Calculated properties

rhombohedral Mg5Zn3O8 in R3m was studied in PW91, where its unit cell volume (hexagonal axes) equals 475.6 Å³ and its number of formula units Z equals 3. tetragonal CaCu2SiS4 in I-42m was studied in DFT-LDA, where its cell volume V (16 atoms) equals 299.6 Å³. Within r²SCAN, tetragonal Y2Pt2Ag in P4/mbm is found to have a volume of the unit cell (10 atoms) of 214.9 Å³. orthorhombic YRu2GeC in Cmcm was studied in PET-OMat-S (machine-learned potential), where its volume of the conventional unit cell (20 atoms) equals 315.4 Å³ and its volume per atom equals 15.77 Å³. Pt2S3Se in P2/m was studied in r2SCAN+D3(BJ), where its volume of the unit cell (12 atoms) equals 232.7 Å³. Within PET-OMAD-S (machine-learned potential), monoclinic ZrNb2RuSi4 in Pm is found to have a unit-cell volume (Z = 1) of 120.5 Å³. Within MS2, tetragonal Cu2InGaSe4 in I-4 is found to have a volume of the unit cell of 395.3 Å³ and a number of formula units Z of 2. Within r2SCAN+U, triclinic MnInO3 in P-1 is found to have a unit cell volume of 115.9 Å³, a number of formula units Z of 2 and a volume per atom of 11.59 Å³. hexagonal SiC in P-6m2 was studied in PW91, where its unit-cell volume equals 18.76 Å³, its number of formula units Z equals 1 and its volume per atom equals 9.379 Å³. orthorhombic KScRu2O6 in Imm2 was studied in r²SCAN, where its unit cell volume (20 atoms) equals 227.1 Å³. Ba3Cu6SiGe2 in C2/c was studied in GGA-PBEsol, where its unit cell volume (Z = 4) equals 1014 Å³. tetragonal WPtAu in I4mm was studied in vdW-DF3-opt1, where its volume of the unit cell equals 95.49 Å³ and its number of formula units Z equals 2. Within GGA-PBEsol, La6GePb2 in Amm2 is found to have a unit cell volume of 560.5 Å³ and a number of formula units Z of 2. tetragonal Pb3Zn2S5 in I4/mmm was studied in DFT-LDA, where its volume of the unit cell equals 428.1 Å³ and its number of atoms in the cell equals 20. Within r2SCANh, cotunnite (PbCl2) in Pnma is found to have a conventional cell volume of 320.4 Å³, a number of formula units Z of 4 and a volume per atom of 26.70 Å³. trigonal SnGe7Si4 in P3m1 was studied in GFN1-xTB (tight binding), where its unit cell volume (Z = 1) equals 289.4 Å³. monoclinic Ti2P2O9 in P2_1/c was studied in HSE, where its cell volume equals 806.7 Å³ and its number of atoms in the cell equals 52. Within PET-OMat-S (machine-learned potential), cubic ZnTe in F-43m is found to have a unit cell volume (Z = 4) of 236.3 Å³. Within r²SCAN, tetragonal Y5Ga2Te in I4/mcm is found to have a unit-cell volume of 850.9 Å³ and a number of formula units Z of 4. tetragonal Li2TeO4 in P4_122 was studied in r²SCAN, where its volume of the unit cell (Z = 4) equals 302.7 Å³. Within r²SCAN, hexagonal Nb3Zr3GeSi2 in P-62m is found to have a unit cell volume of 165.3 Å³ and a number of formula units Z of 1. tetragonal YTiSn in P4/nmm was studied in GGA-PBEsol, where its unit-cell volume (Z = 2) equals 139.7 Å³ and its volume per atom equals 23.28 Å³. Hf2WCo3AlGe2 in Pm was studied in GGA-PBEsol, where its unit cell volume (Z = 1) equals 127.7 Å³. Within GGA-PBEsol, monoclinic MgZn5STe2Se3 in Pm is found to have a volume of the conventional unit cell (12 atoms) of 291.1 Å³ and a volume per atom of 24.26 Å³.